Simulation summary

Within MACE-MPA-0+D3(BJ) (machine-learned potential), HfZr2TiSi4O16 (space group P-4m2) is found to have a volume of the unit cell of 258.4 Å³, a number of formula units Z of 1 and a volume per atom of 10.77 Å³.

Within DFT (r2SCAN), TaAgS2 (space group P63/mmc) is found to have a unit cell volume (Z = 2) of 151.1 Å³ and a volume per atom of 18.89 Å³.